First-principles data

Crystal & Space group & Functional & Unit-cell volume [Å³] & Number of formula units Z \\
\hline
PtSn2Nb2S10 & Cm & rVV10 & 674.6 & 2 \\